DFT results

compound & space group & method & lowest optical phonon frequency at Γ (imaginary shown as negative) [cm-1] \\
\hline
cubic GaNiRuZr & F-43m & DFT (PBEsol) & 163.8 \\